RbLi2Ga2(BO3)3 [P2/c], at T = 300 K
functional: DFT-r2SCAN
median lifetime (heat carriers along the best direction): 5.8 ps